Computed values

MACE-MPA-0 (machine-learned potential) run on TaCu (space group R-3m) finished: energy of formation = 0.2 eV/atom
HSE06+D3 run on tetragonal Br4 Cu1 Ga1 (space group P-42c) finished: energy of formation = -0.8 eV/atom